DFT results

compound & theory & remark & Schottky barrier Φ$_n$ [eV] & Schottky barrier Φ$_p$ [eV] \\
\hline
cubic GaP(110) with a hexagonal LaCu$_2$(0001) overlayer & r²SCAN+rVV10 with HSE06 band edges & this method failed a lab check: a barrier's change between two metals on one substrate & 1.21 & 1.00 \\